Simulation summary

Sr2NiPdO5 (space group Cmc2_1, no. 36) was studied in r2SCAN+U, where its me* (DOS) equals 3.3 mₑ, its 300 K effective density of conduction-band states NC equals 1.5e+20 per cm³, its separation between the lowest conduction band and the next one of the same spin equals 0.26 eV, its valence-band hole effective mass equals 3.1 mₑ, its hole DOS effective mass equals 3.4 mₑ and its valence band effective density of states Nv at 300 K equals 1.6e+20 per cm³.
Within r2SCAN+rVV10, K2Hf(OH)6 (space group R-3, no. 148) is found to have a me* (DOS) of 0.47 mₑ, a 300 K effective density of conduction-band states NC of 8.2e+18 per cm³, a gap to the next-higher conduction band of 0.71 eV, a valence-band hole effective mass of 7.3 mₑ, a hole DOS effective mass of 21 mₑ and a valence band effective density of states Nv at 300 K of 2.3e+21 per cm³.
Within r2SCAN+rVV10, K4PdAs2S8 (space group P-1, no. 2) is found to have a me* (DOS) of 2.1 mₑ, a 300 K effective density of conduction-band states NC of 7.8e+19 per cm³, a gap to the next-higher conduction band of 0.53 eV, a valence-band hole effective mass of 3.6 mₑ, a hole DOS effective mass of 4.8 mₑ and a valence band effective density of states Nv at 300 K of 2.6e+20 per cm³.
Within r2SCAN+rVV10, RbAuI2Br2 (space group P2_1/c, no. 14) is found to have a me* (DOS) of 2.9 mₑ, a 300 K effective density of conduction-band states NC of 1.2e+20 per cm³, a gap to the next-higher conduction band of 0.00 eV, a valence-band hole effective mass of 0.99 mₑ, a hole DOS effective mass of 6.4 mₑ and a valence band effective density of states Nv at 300 K of 4.1e+20 per cm³.
PbNi(SeO4)2 (space group R-3, no. 148) was studied in r2SCAN+U, where its me* (DOS) equals 0.48 mₑ, its 300 K effective density of conduction-band states NC equals 8.2e+18 per cm³, its separation between the lowest conduction band and the next one of the same spin equals 0.72 eV, its energy distance to the bottom of the conduction band of opposite spin equals 0.06 eV, its valence-band hole effective mass equals 6.1 mₑ and its hole DOS effective mass equals 9.0 mₑ.
Within r2SCAN+U, Li3CeBr6 (space group C2) is found to have a me* (DOS) of 29 mₑ, a 300 K effective density of conduction-band states NC of 3.9e+21 per cm³, a separation between the lowest conduction band and the next one of the same spin of 0.00 eV, an energy distance to the bottom of the conduction band of opposite spin of 0.85 eV, a hole DOS effective mass of 26 mₑ and a valence band effective density of states Nv at 300 K of 3.3e+21 per cm³.
Within r2SCAN+rVV10, Cs5HI4 (space group I4, no. 79) is found to have a me* (DOS) of 1.6 mₑ, a 300 K effective density of conduction-band states NC of 5e+19 per cm³, a gap to the next-higher conduction band of 0.16 eV, a valence-band hole effective mass of 7.6 mₑ, a hole DOS effective mass of 9.8 mₑ and a valence band effective density of states Nv at 300 K of 7.7e+20 per cm³.
CoFeP4O12 (space group C2/c, no. 15) was studied in r2SCAN+U, where its me* (DOS) equals 21 mₑ, its 300 K effective density of conduction-band states NC equals 2.5e+21 per cm³, its separation between the lowest conduction band and the next one of the same spin equals 0.00 eV, its hole DOS effective mass equals 24 mₑ, its valence band effective density of states Nv at 300 K equals 2.9e+21 per cm³ and its energy offset ΔE to the next same-spin valence band equals 0.00 eV.